Calculated properties

Compound  Symmetry  Theory  Remark  Result  observed
rhombohedral calcium molybdenum oxide Ca₃MoO₆  R3̄, no. 148  r²SCAN+rVV10  -  theoretical density 3.80 g/cc; decomposition energy (negative if stable) 2 meV atom⁻¹; cohesive energy per atom 5.95 eV per atom  -
hexagonal rubidium gold telluride RbAuTe  P6₃/mmc, no. 194  r²SCAN+rVV10  -  theoretical density 6.92 g/cc; decomposition energy (negative if stable) -48 meV atom⁻¹; cohesive energy per atom 3.12 eV per atom; total density of states (TDOS) at EF 0.02 per eV per atom  -
cubic ruthenium silicide Ru₂Si  Fm3̄m, no. 225  r²SCAN  -  theoretical density 8.77 g/cc; decomposition energy (negative if stable) 299 meV atom⁻¹; cohesive energy per atom 5.88 eV per atom; total density of states (TDOS) at EF 1.05 per eV per atom  Ru2Si (Pnma): density 9.749 g/cm³ (X-ray)
tetragonal Ba₂Pt₃CuZn₄ intermetallic  P4̄m2, no. 115  r²SCAN  -  theoretical density 9.54 g/cc  -
amorphous As15Te33S26Se26  -  r²SCAN+rVV10  a learned potential made the glass  density (d) 4.468 g/cc; Young's modulus 15.908 GPa; mean number of nearest neighbours 2.211; mean bond length 2.470 angstrom; formation energy per atom (E_form) 0.062 eV per atom  -
tetragonal UGeSe  I4/mmm, no. 139  r²SCAN  -  theoretical density 9.54 g/cc  UGeSe (tetragonal, P4/nmm): density 9.86 g/cm³ (calculated from X-ray lattice parameters)
orthorhombic chromium cobalt boride Cr₃Co₃B₈  Pmm2, no. 25  r²SCAN  -  theoretical density 6.51 g/cc  -
Ac4SiP2Se  P4/mmm  r²SCAN+rVV10  -  theoretical density 7.03 g/cc; decomposition energy (negative if stable) 34 meV atom⁻¹; cohesive energy per atom 5.35 eV per atom; total density of states (TDOS) at EF 0.17 per eV per atom  -
amorphous arsenic-tellurium-selenium (13 at.% As, 66 at.% Te and 21 at.% Se)  -  r²SCAN+rVV10  -  density (d) 5.395 g/cc; mean number of nearest neighbours 2.290; mean bond length 2.691 angstrom; formation energy per atom (E_form) 0.087 eV per atom  -
tetragonal lanthanum nickel indium germanide La₂Ni₄InGe₃  P4̄m2, no. 115  r²SCAN  -  theoretical density 7.87 g/cc  -
orthorhombic cobalt nickel silicide CoNi₅Si₃  Amm2, no. 38  r²SCAN  -  theoretical density 7.56 g/cc; decomposition energy (negative if stable) 16 meV atom⁻¹  -
Pd2CrSe6  C2/m  r²SCAN+rVV10  elastically unstable  theoretical density 6.34 g/cc  -
a-Sn-In-Ge-O (cation ratio Sn:In:Ge = 50:30:20)  -  r²SCAN+rVV10  a learned potential made the glass  mass per unit volume 6.31 g/cc  -
Cu2CdSnTe3S  Cm  r²SCAN+rVV10  -  theoretical density 5.87 g/cc; decomposition energy (negative if stable) 33 meV atom⁻¹; cohesive energy per atom 3.23 eV per atom  -
triclinic MnS₅F  P1, no. 1  r²SCAN+rVV10  -  theoretical density 2.71 g/cc  -
tetragonal Nb₂CuSn intermetallic  P4/mmm, no. 123  r²SCAN  -  theoretical density 8.91 g/cc  -
rhombohedral Pd₄Bi₄TeSe₃  R3, no. 146  r²SCAN  -  theoretical density 9.554 g/cc; mean nearest-neighbor separation 2.704 angstrom; unit-cell edge length a 9.303 angstrom; c-axis length 11.31 angstrom; average distance between Se and its 4 nearest neighbours 2.700 angstrom; average distance between Te and its 4 nearest neighbours 2.761 angstrom  -
tetragonal NiCu₅Zn₂ intermetallic  I4/mmm, no. 139  r²SCAN  -  theoretical density 9.00 g/cc; cohesive energy per atom 3.47 eV per atom; total density of states (TDOS) at EF 0.394 per eV per atom  -
a-Si₂₁.₉Al₁₈.₆O₃₅.₁N₂₄.₄  -  r²SCAN+rVV10  a learned potential made the glass  density (d) 2.918 g/cc; Young's modulus 170.356 GPa; mean cation coordination number 4.115; mean bond length 1.758 angstrom; formation energy per atom (E_form) -2.221 eV per atom  -
orthorhombic CrPt₂ intermetallic  Immm, no. 71  r²SCAN  -  theoretical density 16.71 g/cc; decomposition energy (negative if stable) 61 meV atom⁻¹; cohesive energy per atom 5.30 eV per atom; total density of states (TDOS) at EF 0.87 per eV per atom  -
a-Y-Zn-Si-O (cation ratio Y:Zn:Si = 38:36:26)  -  r²SCAN+rVV10  a learned potential made the glass  density (d) 4.560 g/cc; Young's modulus 95.084 GPa; mean cation coordination number 5.012; mean bond length 2.072 angstrom; formation energy per atom (E_form) -2.931 eV per atom  -
amorphous gallium-arsenic-antimony-selenium (14 at.% Ga, 24 at.% As, 14 at.% Sb and 48 at.% Se)  -  r²SCAN+rVV10  a learned potential made the glass  mass per unit volume 4.88 g/cc  -
rhombohedral calcium platinum oxide CaPtO₃  R3̄, no. 148  r²SCAN  -  theoretical density 7.38 g/cc; cohesive energy per atom 4.97 eV per atom  -
Re2O5(SO4)2  Pba2  r²SCAN+rVV10  -  theoretical density 4.54 g/cc; decomposition energy (negative if stable) -54 meV atom⁻¹; cohesive energy per atom 4.96 eV per atom  -